Simulation summary

Task: estimate the PBE0 result for a V_F-Y_Ca pair in alpha-calcium fluoride.
Answer: binding energy Eb (Y_Ca^• + V_F^• -> (Y_Ca–V_F)^••, energy cost of separating the pair) -0.63 eV, binding energy Eb (Y_Ca^• + V_F^× -> (Y_Ca–V_F)^•, energy cost of separating the pair) 0.05 eV, binding energy Eb (Y_Ca^• + V_F′ -> (Y_Ca–V_F)^×, energy cost of separating the pair) 0.94 eV and binding energy Eb (Y_Ca^× + V_F′ -> (Y_Ca–V_F)′, energy cost of separating the pair) 0.67 eV

Task: estimate the r²SCAN result for Fe_Cu (site 3 of 6) in monoclinic AgCu2 [Cm, #8] (1 in every 24 substituted).
Answer: unit cell dimension a 3.953 angstrom, cell parameter along the b axis 3.952 angstrom, c 15.64 angstrom, average bond length at the dopant site (13 nearest neighbors) 2.697 angstrom and change in average atomic volume 0.390 %